Computed values

We ran r²SCAN+rVV10 on Ag3AsS4 (Pmn21) and found that its enthalpy of formation is -0.14 eV/atom.

When tetragonal Sn3STe2 (I4/mmm) is calculated with PET-OMat-S (machine-learned potential), the V/N is 30.3 Å3/atom.

We ran r²SCAN on tetragonal ErRhIn5 (P4/mmm) and found that its D_calc is 8.90 g/cc, its formation energy with respect to competing phases is -21 meV per atom and its density of states at the Fermi level is 0.29 per eV per atom.

We ran WC on cubic PdRuGe (F-43m) and found that its electronic DOS in a window of about ±0.2 eV centered on the Fermi energy is 0.776 states/eV per atom and its mean magnitude of the group velocity on the Fermi surface is 4.709 10⁵ m/s.

We ran r²SCAN on KNi2TeSe (I4mm) and found that its D_calc is 5.47 g/cc, its formation energy with respect to competing phases is 29 meV per atom, its cohesive energy Ec is 3.54 eV/atom and its density of states at the Fermi level is 0.44 per eV per atom.

We ran GGA-PBEsol on hexagonal CsYHg4 (P6/mmm) and found that its electron-phonon resistivity at 300 K along the direction of highest conductivity is 59.09 μΩ-cm, its ratio of the resistivity along the least conductive direction to that along the most conductive is 5.68, its electron-phonon resistivity at 77 K in the Ziman approximation is 19.00 μΩ-cm, its phonon-limited temperature coefficient of resistivity α (300 K) is 0.34 % per K, its Drude scattering time τ at 300 K is 6.2 fs and its DFT-PBEsol intraband plasma frequency is 3.12 eV.

We ran PW91 on rock-salt BaS (Fm-3m) (-1% biaxial strain in the (001) plane) (remark: doubtful) and found that its me* is 0.45 m_0.

We ran r²SCAN+U on MnO (Pm-3m) and found that its maximum local magnetic moment is 4.30 Bohr magnetons, its magnetisation μ0M is 0.00 T and its min(E_non-FM) − EFM is -218 meV per magnetic atom. In the lab, MnO (rock-salt, Fm-3m) shows an ordered moment of 4.7 μB (for Mn).